Simulation summary

## Cu3Au4Co (Pmmm)
PET-OMat-S (machine-learned potential) results
unit cell volume (Z = 1): 118.7 Å³
volume per atom: 14.84 Å³

## Au4HfScSi2 (Amm2)
hybrid DFT (HSE06) results
unit cell volume: 279.4 Å³
number of atoms in the cell: 16